Simulation summary

Q: What does r2SCAN give for Ti₃ZnC₂ MAX phase?
A: The mean interband ε2 from 800 to 2500 nm is 35.

Q: What does r2SCAN give for monoclinic Zr₆C₅ [C2/m, No. 12]?
A: The mean interband ε2 from 800 to 2500 nm is 18.

Task: estimate the r2SCAN result for tetragonal Mg₃Au₄ [I4/mmm, No. 139].
Answer: mean interband ε2 from 800 to 2500 nm 40

Task: estimate the r2SCAN result for ScHf3Ti2 [P-62m].
Answer: mean interband ε2 from 800 to 2500 nm 40

Task: estimate the r2SCAN result for tetragonal YB₂C₂ [I4/mcm, No. 140].
Answer: mean interband ε2 from 800 to 2500 nm 0.71

Task: estimate the r2SCAN result for rhombohedral Ti₃Ni₄Zn [R3̄m, No. 166].
Answer: mean interband ε2 from 800 to 2500 nm 28

Q: What does r2SCAN give for ZnIn2Sn [P4/mmm]?
A: The mean interband ε2 from 800 to 2500 nm is 46.

Q: What does r2SCAN give for Sc2CoPdC [P4/mmm]?
A: The mean interband ε2 from 800 to 2500 nm is 28.

Task: estimate the r2SCAN result for orthorhombic ScHfRh₄Si₂ [Amm2, No. 38].
Answer: mean interband ε2 from 800 to 2500 nm 16

Task: estimate the r2SCAN result for MgTiZnIn [Pmmm].
Answer: mean interband ε2 from 800 to 2500 nm 28

Task: estimate the r2SCAN result for tetragonal Rh₄ZnSi₂ [P4/mmm, No. 123].
Answer: mean interband ε2 from 800 to 2500 nm 16

Q: What does r2SCAN give for C14 SmOs₂?
A: The mean interband ε2 from 800 to 2500 nm is 51.

Task: estimate the r2SCAN result for Zr2Ni3CuAl2 [P3m1].
Answer: mean interband ε2 from 800 to 2500 nm 26

Task: estimate the r2SCAN+rVV10 result for monoclinic Th₃BSe₂ [C2/m, No. 12].
Answer: mean interband ε2 from 800 to 2500 nm 29

Q: What does r2SCAN give for monoclinic Sc₂Ru₃Al₂ [C2/m, No. 12]?
A: The mean interband ε2 from 800 to 2500 nm is 36.

Q: What does r2SCAN give for tetragonal La₄RuCu₃ [P4/mmm, No. 123]?
A: The mean interband ε2 from 800 to 2500 nm is 36.